YSiO in R-3m
functional: mBJ
electron effective mass: 1.11 m₀

monoclinic Cd1 Cu2 S1 Sn1 Te3 in Cm
functional: r²SCAN+rVV10
electron effective mass: 0.20 m₀

rhombohedral Cd1 S2 Te2 Zn3 in R3m
functional: r²SCAN
remark: doubtful: the gap is so narrow that the bands may be inverted
electron effective mass: 0.12 m₀

orthorhombic Ga1 Mg2 N4 Sb1 in Pmc21
functional: BEEF-vdW
electron effective mass: 0.15 m₀